CsNa$_{8}$B$_{21}$O$_{36}$ (#82), antisite Cs on the Na sublattice, 8g position, fractional coordinates 0.17, 0.21, 0.26, growth environment where the defect forms most readily / r2SCAN with HSE06 band edges / formation energy ΔE$_{f}$ with the Fermi level at the center of the bandgap: 1.06 eV
La3YO6 (Ia-3), Zr on La's site, in the growth that favours it most / r2SCAN with HSE06 band edges (remark: further charges may be stable) / formation energy ΔE$_{f}$ with the Fermi level at the center of the bandgap: -1.25 eV
MgSnAsP (#24), C substitutional on P, in the growth regime where the defect forms most readily / r2SCAN+rVV10 with HSE06 band edges / formation energy ΔE$_{f}$ with the Fermi level at the center of the bandgap: 2.72 eV
Pr$_{2}$O$_{2}$Te (praseodymium oxytelluride) (#139), antisite O on the Te sublattice, in the growth regime where the defect forms most readily / r2SCAN with HSE06 band edges / formation energy ΔE$_{f}$ with the Fermi level at the center of the bandgap: 1.97 eV